Simulation summary

Calculations on Au₆Si (space group #166) with PBEsol yield a volume of the unit cell (hexagonal axes) of 353.1 Å³, a number of atoms in the cell of 21 and a volume per atom of 16.82 Å³.
Calculations on Ba₈CaB₆N₁₂ (space group #221) with r2SCAN yield a volume of the unit cell of 495.7 Å³ and a number of formula units Z of 1.
With BLYP, we obtain for Ta₂RuN (space group #187) a unit cell volume of 57.04 Å³ and a number of formula units Z of 1.
With PET-OMat-S (machine-learned potential), we obtain for strontium monosilicide (SrSi) (space group #62) a unit-cell volume of 221.7 Å³ and a number of atoms in the cell of 8.
Calculations on NaBa₂As (space group #166) with r2SCAN yield a unit cell volume (hexagonal axes) of 594.2 Å³, a number of atoms in the cell of 12 and a volume per atom of 49.52 Å³.
With GFN1-xTB (tight binding), we obtain for WMoSe4 (space group P-3m1) (remark: doubtful: it relaxed to a cell whose proportions differ from the given one's by over 8%) a unit cell volume of 231.9 Å³, a number of atoms in the cell of 12 and a volume per atom of 19.32 Å³.
Calculations on Rh₆AgNi (space group #187) with MACE-MPA-0 (machine-learned potential) yield a conventional cell volume (Z = 1) of 113.3 Å³ and a volume per atom of 14.16 Å³.
With r2SCAN+rVV10, we obtain for vanadium monoxide (VO) (space group #59) a volume of the conventional unit cell of 38.48 Å³ and a number of atoms in the cell of 4.
Calculations on LuN (space group Fm-3m) with PBEsol yield a volume of the unit cell of 103.7 Å³, a number of atoms in the cell of 8 and a volume per atom of 12.97 Å³.
With r2SCAN, we obtain for ZrCuGe (space group I4/mmm) a conventional cell volume of 196.0 Å³ and a number of formula units Z of 4.
Calculations on barium dititanate (BaTi₂O₅) (space group #12) with r2SCAN yield a unit cell volume (Z = 6) of 610.6 Å³ and a volume per atom of 12.72 Å³.
Calculations on Ta₃Se₄ (space group #176) with r2SCAN yield a unit cell volume (14 atoms) of 305.1 Å³.